Simulation summary

formula & symmetry & method & result \\
\hline
trigonal AlPbTe$_{3}$ & P-31m, No. 162 & vdW-DF3-opt2 & unit cell volume 317.2 Å³; number of atoms in the cell 10 \\
tetragonal NbAg$_{4}$ & I4/m, No. 87 & DFT-HSE06 & conventional cell volume 174.0 Å³; number of atoms in the cell 10 \\
Sc2Si3N4O3 & P-421m & MACE-MPA-0 (machine-learned potential) & cell volume V (24 atoms) 273.6 Å³ \\
Ba2ZnGa4Si3 & P-4m2 & DFT-r2SCAN & unit cell volume (10 atoms) 215.8 Å³ \\
tetragonal LaCd$_{2}$SnGe & I4mm, No. 107 & r2SCAN+SOC & cell volume V 250.6 Å³; number of formula units Z 2 \\
triclinic Hg$_{2}$ZnCd$_{3}$S$_{2}$Se$_{4}$ & P1, No. 1 & DFT-HSE06 & volume of the unit cell 322.6 Å³; number of formula units Z 1 \\
monoclinic Ba$_{2}$AgO$_{3}$ & C2/m, No. 12 & r2SCAN+rVV10 & cell volume 860.6 Å³; number of formula units Z 8 \\
rhombohedral Ba$_{2}$Pt$_{6}$GeAs & R-3m, No. 166 & DFT-r2SCAN & cell volume (hexagonal axes) 652.1 Å³; number of atoms in the cell 30 \\
monoclinic Fe$_{3}$Ru$_{3}$Ag & Cm, No. 8 & DFT-r2SCAN & unit cell volume 945.0 Å³; number of atoms in the cell 70 \\
trigonal In$_{3}$PAsSb & P3m1, No. 156 & PET-OMAD-S (machine-learned potential) & volume of the unit cell 175.5 Å³; number of atoms in the cell 6 \\
monoclinic AgGaP$_{2}$S$_{6}$ & C2, No. 5 & HSE06+D3(BJ) & volume of the unit cell 391.8 Å³; number of atoms in the cell 20; volume per atom 19.59 Å³ \\
Hf2ZrPd4Si4 & Immm & DFT-r2SCAN & unit cell volume 350.7 Å³; number of formula units Z 2 \\
trigonal Fe$_{2}$Sc$_{2}$Mo$_{2}$O$_{13}$ & P312, No. 149 & DFT-r2SCAN & unit-cell volume 264.1 Å³; number of atoms in the cell 19 \\
monoclinic YHf$_{4}$N$_{6}$ & C2/m, No. 12 & DFT-r2SCAN & conventional cell volume 285.1 Å³; number of formula units Z 2; volume per atom 12.96 Å³ \\
HfZrSb & P4/nmm & DFT-r2SCAN & cell volume V (Z = 2) 133.8 Å³ \\
rhombohedral NiAgCu$_{2}$ & R3m, No. 160 & MACE-MPA-0 (machine-learned potential) & unit cell volume (hexagonal axes, 24 atoms) 321.4 Å³ \\